Ba2Au3Zn4Ga (space group P-4m2); r²SCAN; imaginary part of the interband dielectric function at 0.5 eV 79; imaginary part of the interband dielectric function at 0.75 eV 45; imaginary part of the interband dielectric function at 1 eV 35; imaginary part of the interband dielectric function at 1.25 eV 31; imaginary part of the interband dielectric function at 1.5 eV 29; imaginary part of the interband dielectric function at 2 eV 17
La2YScO (space group No. 123); r²SCAN+rVV10; imaginary part of the interband dielectric function at 3 eV 8.1; imaginary part of the interband dielectric function at 5 eV 4.4